First-principles data

Crystal & Symmetry & Theory & Result \\
\hline
monoclinic La5Ir2Ge5 & C2/m, No. 12 & r2SCAN meta-GGA & unit cell volume (24 atoms) 601.7 Å³ \\
monoclinic HfZrTaVTe8 & P2/m, No. 10 & PBE+D3(BJ) & unit-cell volume (12 atoms) 318.2 Å³ \\
rhombohedral Na4La3ScTe8 & R-3m, No. 166 & r2SCAN+rVV10 & volume of the conventional unit cell (hexagonal axes) 1575 Å³; number of atoms in the cell 48 \\
tetragonal CuAlTe2 & I-42d, No. 122 & DFT-LDA & unit cell volume (Z = 4) 417.1 Å³ \\
orthorhombic BaHfTi2O7 & Imma, No. 74 & SevenNet-0 (machine-learned potential) & unit-cell volume 555.0 Å³; number of formula units Z 4 \\
monoclinic Sc3AlB2N6 & Cm, No. 8 & PET-OMAD-S (machine-learned potential) & volume of the conventional unit cell 296.1 Å³; number of atoms in the cell 24 \\
hexagonal BiSBr & P6_3mc, No. 186 & r2SCAN+D3(BJ) & unit cell volume 179.3 Å³; number of atoms in the cell 6 \\
cubic BaSrZnMoO6 & F-43m, No. 216 & TM & volume of the conventional unit cell (40 atoms) 518.9 Å³; volume per atom 12.97 Å³ \\
monoclinic Rh5PtNi2 & Cm, No. 8 & r2SCAN meta-GGA & volume of the conventional unit cell (16 atoms) 213.6 Å³ \\
cubic RhSn2 & Fm-3m, No. 225 & DFT (PBEsol) & unit cell volume 253.3 Å³; number of atoms in the cell 12 \\
orthorhombic MnAl2 & Immm, No. 71 & r2SCAN meta-GGA & unit-cell volume 85.32 Å³; number of formula units Z 2 \\
tetragonal TaWCo6 & P4/mmm, No. 123 & DFT (PBEsol) & unit cell volume (8 atoms) 90.65 Å³ \\
anatase (TiO2) & - & DFT-LDA & unit cell volume (12 atoms) 132.3 Å³ \\
Zr2Sb & I4/mmm & r2SCAN meta-GGA & conventional cell volume (12 atoms) 272.1 Å³; volume per atom 22.68 Å³ \\
Rb2KTlF6 & C2/m & r2SCAN meta-GGA & unit cell volume 391.2 Å³; number of atoms in the cell 20; volume per atom 19.56 Å³ \\
monoclinic Sb4O2TeSeS2 & Cm, No. 8 & HSE06+D3 & volume of the conventional unit cell (Z = 2) 450.6 Å³ \\